Computed values

Formula  Space group  Functional  Remark  Result
tetragonal CoPd2Pt  P4mm  DFT (r2SCAN)  -  width of hyperbolic range 0.00 eV; mean interband ε2 from 800 to 2500 nm 50
rhombohedral Zr3TaFe8  R3m  DFT (r2SCAN)  -  net magnetic moment 1.22 μB per atom
tetragonal PrAg16Ga8Al7Se32  P-4  HSEsol  -  formation energy -0.68 eV per atom
cubic SrPdGe  P213  DFT (r2SCAN)  metallic, and in good metals electrons carry most of the heat  bulk over shear modulus 3.79; longitudinal sound speed 3.89 km/s; transverse sound speed 1.72 km/s; mean sound speed 1.94 km/s; Debye temperature 199 K; minimum lattice thermal conductivity 0.49 W/(m K)